Calculated properties

r2SCAN+rVV10 predicts that NpCsSiS4 (P-1, No. 2) has a unit cell volume (Z = 2) of 379.7 Å³.